CdPbSSe in P3m1 was studied in HISS, where its volume of the unit cell (12 atoms) equals 374.1 Å³. Within r2SCAN+rVV10, Ba₂ZnSb₂ in Ibam is found to have a unit cell volume (20 atoms) of 711.2 Å³. HfTi₂N₂O in I4mm was studied in LDA, where its cell volume V (Z = 2) equals 119.6 Å³. Zr₂Al in I4/mcm was studied in PBEsol, where its cell volume equals 244.5 Å³ and its number of atoms in the cell equals 12. Within PBE, Co₂₁B₆Sn₂ in Fm3̄m is found to have a unit-cell volume (Z = 4) of 1177 Å³. Within r²SCAN, Pb2(IO3)(PO4) in P21/c is found to have a volume of the unit cell (Z = 4) of 664.0 Å³ and a volume per atom of 15.09 Å³. Within PBEsol, Mg4NbSO4 in I4/m is found to have a cell volume (Z = 2) of 226.2 Å³ and a volume per atom of 11.31 Å³. GaB₃P₃Sb in Cm was studied in r2SCAN+SOC, where its unit-cell volume equals 242.9 Å³ and its number of atoms in the cell equals 16. Within HSE06, KAlS₂ in C2/c is found to have a unit cell volume of 441.1 Å³, a number of formula units Z of 4 and a volume per atom of 27.57 Å³. Nb₅Ge₃ in I4/mcm was studied in r²SCAN, where its unit cell volume (Z = 4) equals 533.4 Å³. YZrCo₂Al in Imm2 was studied in r²SCAN, where its conventional cell volume (10 atoms) equals 173.7 Å³. Within r²SCAN, thallous tungstate in I4̄2m is found to have a conventional cell volume of 371.4 Å³ and a number of formula units Z of 2.